Calculated properties

Compound; Symmetry; Functional; Wavelength (dip in reflectance) [nm]; Reflectance (dip in reflectance) [%]
MgSn4Te5; No. 166; r²SCAN+rVV10; 520; 61
Ag4GaZn2; No. 65; r2SCAN; 600; 60
MoTaTi; No. 156; r2SCAN; 480; 51
Pt3Sc5; No. 193; r2SCAN; 390; 35
SrMgRhGe2; I-4m2; r2SCAN; 620; 36
CaLa2Rh; R-3m; r2SCAN; 460; 41
Ga4Yb; No. 12; r2SCAN; 650; 58
Cu2IrK2O6; No. 166; r²SCAN+U; 580; 33
C2GaSbZr4; No. 187; r2SCAN; 430; 39
C2Hf4Se; No. 166; r2SCAN; 400; 31
InRh2Y6; No. 71; r2SCAN; 620; 52
Ir4Mg3Ta; No. 123; r2SCAN; 650; 50
CO5Ti4; No. 12; r²SCAN+U; 520; 14
delta-yttrium(II) hydride; No. 225; r2SCAN; 710; 1
CuTe2Zn; No. 122; r²SCAN+rVV10; 620; 4
In5La9Ru4; No. 139; r2SCAN; 630; 48